DFT results

BCo in Pnma by DFT (PBEsol) → calculated band gap 0.00 eV [experimental value: band gap = 0 eV (a metal, no gap)]
AsCe₂Cl₂I in P4mm, under uniaxial strain of +3% in the [001] direction, other dimensions fixed by optB86b-vdW → calculated band gap 0.00 eV
BaHgP2O7 in P-1 by hybrid DFT (HSE06) → calculated band gap 3.99 eV
KTl3(SeO3)2 in C2/m by hybrid DFT (HSE06) → calculated band gap 3.65 eV
As₄CaCu₈ in I4/m by hybrid DFT (HSE06) → calculated band gap 0.00 eV
CeRb₂S₄Y in P2/m by r2SCAN+rVV10 → calculated band gap 0.69 eV
AuF₆O₂ in P1̄, pressure: 1 GPa by rev-vdW-DF2 → calculated band gap 0.40 eV
HfLa₂O₆Sr in R3̄ by DD-RSH-CAM → calculated band gap 6.61 eV
Cm₂AuP₂O in C2/m by DFT (r2SCAN) → calculated band gap 0.00 eV
Ag₁₉Te₂ in P4̄m2 by r2SCAN+rVV10 → calculated band gap 0.00 eV
MnFeSi2O6 in C2/c by hybrid DFT (HSE06) → calculated band gap 3.75 eV
AgAl₅Ga₆ in C2/m by DFT (r2SCAN) → calculated band gap 0.00 eV